{"compound": "TaSbO5", "space_group": "C2/c", "method": "r2SCAN", "nearest neighbours (Ta–O) [Å]": 1.90, "nearest neighbours (Sb–O) [Å]": 1.93}
{"compound": "ScTi3Ga4", "space_group": "Pmma", "method": "r2SCAN", "nearest neighbours (Ga–Ga) [Å]": 2.78, "nearest neighbours (Ti–Ga) [Å]": 2.78, "nearest neighbours (Sc–Ga) [Å]": 2.86}